Computed values

compound	symmetry	case	method	remark	result
Zr3Ge2SiN8	Imm2	neutral vacant N site (next to 1 Ge and 3 Zr), 28-atom supercell, referenced to the pure elements	SevenNet-l3i5 (machine-learned potential)	-	formation energy 2.2 eV
K2CdP2O7	C2/c	p-type carriers	HSE06 + SOC	-	Seebeck coefficient at 900 K (doping 1e+18 per cm³) 804 μV/K; Seebeck coefficient at 900 K (doping 1e+19 per cm³) 606 μV/K; Seebeck coefficient at 900 K (doping 1e+20 per cm³) 409 μV/K; Seebeck coefficient at 900 K (doping 1e+21 per cm³) 218 μV/K
LiBi2RuO6	P21/c	-	DFT-HSE06	-	calculated band gap 1.5 eV
Ag3GaAl5	P3m1	spin-orbit: if heavy	r2SCAN with the coupling to phonons	-	Sommerfeld coefficient γ in r2SCAN, with any correction for spin-orbit coupling 9.77 mJ/(mol K²)
Sc2TiO5	Cmc21	-	DFT-r2SCAN	-	volume 12 Å³/atom
NaCuUS3	Cmcm	-	DFT-r2SCAN	-	energy above hull 0.0 meV/atom; cohesive energy 4.63 eV/atom; density 5.37 g/cm³; formation energy with spin-orbit coupling -1.417 eV/atom
Li3SbO4	P2/c	Mg-on-Li substitution, 2e position (0, 0.07, 0.25), grown under conditions most conducive to this defect	r2SCAN with HSE06 band edges	-	formation energy with Fermi level in mid gap -0.32 eV
Ca3Ru2O7	I4/mmm	-	DFT-r2SCAN	-	bulk modulus 168 GPa
PdPt14Zn	Amm2	-	DFT-r2SCAN	-	field gradient Vzz (Zn) 1.01 ×10²¹ V/m²; field gradient's asymmetry (Zn) 0.39
CaCuScTeSe2	Cmcm	-	DFT-r2SCAN	-	calculated least direct gap 0.57 eV; calculated band gap with spin-orbit coupling 0.48 eV
RbMnVO4	P63	-	DFT-HSE06	-	sizes of the largest moments within atomic spheres (Mn) 4.01 μB
Rb3V5O14	P31m	-	r2SCAN shifted to the HSE06 gap	-	refractive index at 589 nm (across c) 2.18; refractive index at 589 nm (along c) 2.00
Ba2SiTe4	P21/m	-	r2SCAN+rVV10	-	volume 37 Å³/atom
erythrite (Co3(AsO4)2·8H2O)	-	-	r2SCAN+U+rVV10	-	shear modulus 28 GPa; Young's modulus 71 GPa
Li7NbO6	R3	-	DFT-r2SCAN	-	switching barrier upper bound 364 meV/atom; polar well depth upper bound 78.0 meV/atom; ideal switching field upper bound 216 MV/cm; non-polar reference's energy above the crystal 364 meV/atom
Tl3ErSc2Te6	C2/m	-	r2SCAN+rVV10	-	electron effective mass 0.83 m_e
Ag2BiIF4	P4/mmm	-	DFT-HSE06	-	formation energy -1.6 eV/atom
SnPtS3Se	Cm	-	r2SCAN+D3(BJ)	doubtful	electron effective mass 0.43 m_e
V5W2Mo5	C2/m	-	DFT-r2SCAN	-	resistivity times mean free path along worst axis 10.2 ×10⁻¹⁶ Ω m²
AgGa5S8	P-42m	-	DFT-r2SCAN	-	electron Frohlich coupling 0.655; electron polaron binding 23 meV; electron polaron mass 0.28 m_e; hole Frohlich coupling 1.86; hole polaron binding 66 meV; hole polaron mass 2.8 m_e
Cs2CaP2O6	R-3m	-	DFT-HSE06	-	calculated band gap 6.7 eV
K5ZnO2Te	P4/mmm	-	DFT-HSE06	-	calculated band gap 0.0 eV
Cd6SSe4Te	P3m1	-	PET-MAD-S 1.6 (machine-learned potential)	-	volume 29 Å³/atom
scheelite-type KIO4	-	-	DFT-r2SCAN	-	gap slope with pressure -7.0 meV/GPa; calculated gap slope with log volume 0.18 eV; calculated least direct gap slope with log volume 0.24 eV; hydrostatic bulk modulus 26.1 GPa
HfRe2N6	C2/m	-	DFT-HSE06	-	calculated band gap 1.3 eV
FeRuBr6	Cm	-	r2SCAN+U+rVV10	-	energy above hull 18 meV/atom; density 4.81 g/cm³
Hf3VZn8	R3m	-	DFT-r2SCAN	-	volume 16 Å³/atom
AgCu2PS4	I-42m	-	DFT-r2SCAN	signs depend on the cell's orientation	second-harmonic coefficient (d14) -25.5 pm/V
NiY2GeO6	R-3	-	DFT-PBEsol	-	formation energy -2.5 eV/atom
calcite LuBO3	R-3c	-	DFT-r2SCAN	-	isochoric specific heat at 298 K 0.346 J/(g K)
NiCu3Ga2	C2/m	-	DFT-r2SCAN	-	width of hyperbolic range 0.00 eV; mean interband ε2 from 800 to 2500 nm 34
Ca2MnGaO5	Pnma	at a temperature of 300 K	r2SCAN+U	-	median free path (heat carriers) 21 nm; median speed (heat carriers) 3.4 km/s; median lifetime (heat carriers) 5.7 ps